First-principles data

CaHf<sub>2</sub>N<sub>3</sub> in P6<sub>3</sub>/mmc by GGA-PBEsol → magnetic moment 0.00 Bohr magnetons per atom